Calculated properties

Sc2PdGa2 (P4/mbm) | SevenNet-l3i5 (machine-learned potential) | K0 94 GPa
Ba3Pd2Sn2 (Pbcm) | r²SCAN | N_5d(EF) of Ba in states/(eV·Ba atom) 0.31 | N_4d(EF) of Pd in states/(eV·Pd atom) 0.22 | N_5s(EF) of Sn in states/(eV·Sn atom) 0.018 | N_5p(EF) of Sn in states/(eV·Sn atom) 0.62
HfSiS contact to ML BiOBr | r2SCAN+rVV10 with HSE06 band edges (remark: this method failed a lab check: a barrier's change between two contacts, against spectra) | barrier height ΦBp 3.15 eV
film of MoO2(10-1) [P21/c] on AlN(11-20) [P63mc] | r2SCAN+rVV10 | minimum atom–atom distance between film and substrate 1.75 Å | potential step due to the interface dipole 1.60 eV
La2PdAl (R3m, rhombohedral) | r²SCAN | absorptive part of the interband relative permittivity at 0.5 eV 79 | absorptive part of the interband relative permittivity at 0.75 eV 48 | absorptive part of the interband relative permittivity at 1 eV 38 | absorptive part of the interband relative permittivity at 1.25 eV 29 | absorptive part of the interband relative permittivity at 1.5 eV 24 | absorptive part of the interband relative permittivity at 2 eV 22
Zr2NbIn (P4/mmm, tetragonal) | r²SCAN (remark: metallic, and in good metals electrons carry most of the heat) | electronic thermal conductivity at room temperature from the Wiedemann–Franz law (PBEsol) 17 W/mK | bulk-to-shear modulus ratio 2.48 | vl 4.71 km/s | transverse speed of sound 2.41 km/s | mean sound speed 2.70 km/s | Debye temperature θD 290 K | minimum lattice thermal conductivity 0.69 W/mK
Sr2MgCuZn2 (Ibam, orthorhombic) | r²SCAN | abs. cross section per particle volume (small sphere in water, 400–700 nm) 28 μm²/μm³ | abs. cross section per particle volume (small sphere in water, 700–1350 nm) 5.3 μm²/μm³
Sc8C2N3 (C2/m) | r²SCAN | elastic stiffness C11 275 GPa | elastic stiffness C12 66.0 GPa | elastic stiffness C13 49.2 GPa | elastic stiffness C22 269 GPa | elastic stiffness C23 50.9 GPa | elastic stiffness C33 244 GPa
Y2Ni2O7 (Fd-3m) | r2SCAN+U | ion-clamped dielectric constant 10.5 | ε0 − ε∞ 8.75 | optical index n 3.25 | birefringence δ 0.000 | optical reflectivity at photon energies below Eg 0.280 | electronic polarizability αe 21.4 Å³ per formula unit
Ni2PdBi4 (C2/m, monoclinic) | r²SCAN (remark: metallic, and in good metals electrons carry most of the heat) | bulk-to-shear modulus ratio 2.29 | vl 3.14 km/s | transverse speed of sound 1.65 km/s | mean sound speed 1.85 km/s | Debye temperature θD 194 K | minimum lattice thermal conductivity 0.44 W/mK
TiMo5 (C2/m, monoclinic) | r²SCAN | N_3d(EF) of Ti in states/(eV·Ti atom) 0.63 | N_4d(EF) of Mo in states/(eV·Mo atom) 0.40
GaTaO4 (C2/m, monoclinic), (001)-oriented surface, terminated by O over O and GaO | r²SCAN | surface formation energy 0.56 J/m^2
Ca2CoHfO6 (P21/c, monoclinic) | HSE | calculated minimum direct band gap 2.81 eV | calculated band gap with SOC 2.79 eV
La4Ti3O12 (R-3, rhombohedral), +2.4% biaxial strain in the (11-20) plane | r²SCAN | strain energy per atom 12.21 meV per atom | mean in-plane normal stress in the tension-positive convention 6.298 GPa
ZrVNb2N4 (Pmm2, orthorhombic) | MACE-MPA-0 (machine-learned potential) | volume 10.7 Å^3/atom
film of NdZn(100) [Pm-3m] on AlInN2(010) [Pmc21] [wurtzite (10-10)] | r2SCAN+rVV10 | minimum atom–atom distance between film and substrate 2.31 Å | potential step due to the interface dipole -1.27 eV
inverse Heusler Fe2CoGe, Co 2p, reference: CoTe2, in space group 164 | r²SCAN | XPS binding energy referenced to EF 778.17 eV | shift in binding energy 0.11 eV | initial-state contribution to the binding energy shift 0.41 eV | core-hole screening contribution to the binding energy shift -0.30 eV
Sc8In (I4/mmm, tetragonal) | r²SCAN | 3d-projected electron count per Sc site in the occupied bands 1.8 | DOS-weighted average of E − EF over occupied Sc 3d states -0.95 eV | 5s-projected electron count per In site in the occupied bands 1.3 | DOS-weighted average of E − EF over occupied In 5s states -5.81 eV | 5p-projected electron count per In site in the occupied bands 3.0 | DOS-weighted average of E − EF over occupied In 5p states -1.91 eV
Pd6ZnAs (P4/mmm, tetragonal) | r²SCAN | Fermi-level density of states 0.68 per eV per atom
LaPt3Zn2 (P6/mmm, hexagonal) | r²SCAN | N_5d(EF) of La in states/(eV·La atom) 0.60 | N_4f(EF) of La in states/(eV·La atom) 0.12 | N_5d(EF) of Pt in states/(eV·Pt atom) 0.20 | N_3d(EF) of Zn in states/(eV·Zn atom) 0.014
Sr6MnIn(BO3)6 (P-1, triclinic) | r2SCAN+U shifted to the HSE06 gap | direct optical absorption onset E_onset at 1 μm⁻¹ 3.97 eV | calculated absorption onset energy minus bandgap 0.95 eV | direct optical absorption onset E_onset at 10 μm⁻¹ 4.14 eV | optical absorption coefficient for vertical transitions at a wavelength of 589 nm 0.00 per μm | photovoltaic efficiency limit of a 0.5 μm film from direct optical transitions 0.1 %
Y5In2Si2 (Cmce, orthorhombic) | r²SCAN | average net Bader charge per Y atom 1.50 e | average net Bader charge per In atom -1.69 e | average net Bader charge per Si atom -2.05 e
ScAlCl6, 2D sheet | GGA-PBEsol | CBM depth below vacuum 4.16 eV
VSnO4 (Pmn21, orthorhombic) | r²SCAN | enthalpy of formation -2.12 eV/atom